crystal; space group; system; functional; remark; result
ordered Mg0.25Hg0.75Se; P-43m; conduction electrons; HSE06 + spin-orbit coupling; -; "Seebeck coefficient at 300 K and a carrier concentration of 1e+18 cm⁻³ -166 uV/K; Seebeck coefficient at 300 K and a carrier concentration of 1e+19 cm⁻³ -53 uV/K"
double perovskite Ba2DySbO6; -; conduction electrons; HSE06; -; "Seebeck coefficient at 900 K and a carrier concentration of 1e+18 cm⁻³ -524 uV/K; Seebeck coefficient at 900 K and a carrier concentration of 1e+19 cm⁻³ -329 uV/K; Seebeck coefficient at 900 K and a carrier concentration of 1e+20 cm⁻³ -162 uV/K"
Gd2SiO4(CO3); P-1; -; r2SCAN; -; "antiferromagnetic-to-paramagnetic transition temperature 2.6 K; mean-field critical temperature 5.1 K; Curie–Weiss temperature -5.1 K; magnon bandwidth 0.42 meV; maximum magnon velocity v_max 0.15 km/s; minimum spin-wave velocity 0.04 km/s"
Cs6H2BrF3; C2/m; -; HSE06; -; "calculated minimum vertical gap between the valence and conduction bands 4.44 eV; calculated band gap in the presence of spin-orbit coupling 4.36 eV"
BaGaAsO; P6_3mc; -; r2SCAN; -; "B/G ratio 1.85; P-wave velocity V_P 4.33 km/s; transverse speed of sound 2.43 km/s; mean sound velocity v_m 2.70 km/s; Debye characteristic temperature 283 K; minimum lattice thermal conductivity κ_min 0.63 W m⁻¹ K⁻¹"
Hf5C3N2; R-3m; -; r2SCAN; -; net magnetization 0.00 μB/atom
CaCo; R-3m; -; r2SCAN+rVV10; -; maximum spin moment within an atomic sphere 1.63 μ_B
SmTe2; P4/nmm; -; r2SCAN + spin-orbit coupling; The undoped crystal's own electrons and holes change the coefficient by 10 μV/K or more up to 10²⁰ per cm³ at 300 K, up to 10²¹ at 600 K and up to 10²¹ at 900 K, and the second set's often at heavier doping and lower temperature too. Those values hang on the overlap, and on giving electrons and holes the same relaxation time. r2SCAN can close a real gap; "300 K thermoelectric power (TEP) without doping 1 uV/K; 600 K thermoelectric power (TEP) without doping 2 uV/K; 900 K thermoelectric power (TEP) without doping 2 uV/K"